According to r2SCAN+rVV10, harmonic, Ag2CdSiTe4 (I-42m) has a r2SCAN ratio of the top to the bottom of the first phonon gap (1 if gapless) of 2.05, a DFT-r2SCAN zero point energy of 23.2 meV per atom and a r2SCAN vibrational entropy at 298 K of 361.6 J/(mol K).